First-principles data

According to r2SCAN+rVV10, Ac2GaN3 in Cmc2_1, orthorhombic has a bulk modulus of 109 GPa.
At the r2SCAN+U level, the (001) surface of SrCrF4 in I4/mcm (ending in half a plane of Cr over 2 F) shows a specific surface energy of 0.6 J/m2.
According to r2SCAN, Na2(OH)Cl in P2_1/m, monoclinic has an electron band mass of 0.46 m₀.
At the optB86b-vdW level, Mo2CuNi in Pmm2, orthorhombic shows a V/N of 13 Å³/atom.
At the r2SCAN level, CaScAu4Al2 in R-3m, rhombohedral shows a bare conduction-electron plasma energy Ep of 5.72 eV, an unscreened plasma energy (minimum over polarisation directions) of 4.79 eV, a lowest plasmon energy of 12.32 eV, a Q_LSP (−ε′/ε″) at 633 nm of 0.83, an absorptance averaged over the solar spectrum in the opaque limit of 31 % and a luminous transmittance T_lum for a 10 nm thin film of 37 %.
According to r2SCAN+rVV10, C10H8ClCuN2S in P-1 has a bulk modulus of 15 GPa.
According to r2SCAN, Sc3RhO6 in R-3 has a bulk modulus of 194 GPa.
At the r2SCAN level, Ba2Zn4GeSi3 in P-4m2, tetragonal shows an interband ε2 averaged over 800–2500 nm of 18.